Simulation summary

* Zn₂SeTe (P3m1, no. 156): GAM unit cell volume 337.5 Å³, number of formula units Z 3, volume per atom 28.12 Å³
* TiRuCoP2 (I-4m2): DFT (PBEsol) unit cell volume (Z = 2) 128.4 Å³